Computed values

We ran BLYP on LiCa3MgB3N6 [R-3m, rhombohedral] and found that its unit cell volume (hexagonal axes, 42 atoms) is 533.5 Å³.
When CoAlO4 [Cmmm, orthorhombic] is calculated with r2SCAN+rVV10, the unit cell volume (Z = 2) is 105.5 Å³.
We ran DFT-r2SCAN on Sr2YFe3O8 [P4/mmm] and found that its unit cell volume is 172.8 Å³ and its number of formula units Z is 1.
We ran DFT-r2SCAN on Na3Cd2OsO6 [C2/m, monoclinic] and found that its unit cell volume (Z = 2) is 297.1 Å³.
We ran DFT-PBEsol on Zr3NbGa2N2 [P3m1, trigonal] and found that its unit cell volume is 122.1 Å³, its number of formula units Z is 1 and its volume per atom is 15.26 Å³.
We ran DFT-r2SCAN on ordered MgGa0.5AlIn0.5O4 [Cm, monoclinic] and found that its unit cell volume (28 atoms) is 291.1 Å³.
When MoZnAl2 [I-4m2, tetragonal] is calculated with DFT-r2SCAN, the unit cell volume (8 atoms) is 115.8 Å³.
We ran DFT-r2SCAN on TaPd6Cu5 [Cmmm, orthorhombic] and found that its unit cell volume (24 atoms) is 329.0 Å³.
When Fe4Co8GaSi3 [R-3m, rhombohedral] is calculated with DFT-r2SCAN, the unit cell volume (hexagonal axes, 48 atoms) is 531.4 Å³.
We ran DFT-r2SCAN on Mg5Ag3In [P63/mcm, hexagonal] and found that its unit cell volume is 353.9 Å³ and its number of formula units Z is 2.
When CuNiTe4 [C2/m, monoclinic] is calculated with DFT-r2SCAN, the unit cell volume (12 atoms) is 284.0 Å³.
When Ru3RhAu4 [C222, orthorhombic] is calculated with PET-OMat-S (machine-learned potential), the unit cell volume is 251.0 Å³ and the number of atoms in the cell is 16.
We ran DFT-r2SCAN on CsCl-type ZnLa [Pm-3m] and found that its unit cell volume (2 atoms) is 52.94 Å³ and its volume per atom is 26.47 Å³.
When W3Nb3Al2C4 [P3m1] is calculated with DFT-PBE, the unit cell volume is 155.6 Å³ and the number of formula units Z is 1.
When ordered InGa0.5Al0.5BAs3 [Cm, monoclinic] is calculated with DFT-PBEsol, the unit cell volume (24 atoms) is 502.1 Å³ and the volume per atom is 20.92 Å³.
When rock-salt CaTe [Fm-3m, cubic] is calculated with optB88-vdW, the unit cell volume (Z = 4) is 260.0 Å³.